Computed values

Formula; Symmetry; Functional; Result
La3FeIn3Ge2; P-62m; r²SCAN; density 7.16 g/cm³
FeCoB2; Pmn21; r²SCAN; "density 7.23 g/cm³; cohesive energy 5.69 eV/atom; states at Fermi level 0.457 per eV per atom"
Ho6PoO12; R-3; r²SCAN; "density 8.87 g/cm³; energy above competing phases -58 meV/atom"
NaSrNiH6; F-43m; r²SCAN; "density 3.09 g/cm³; energy above competing phases 12 meV/atom; cohesive energy 2.77 eV/atom; states at Fermi level 0.16 per eV per atom"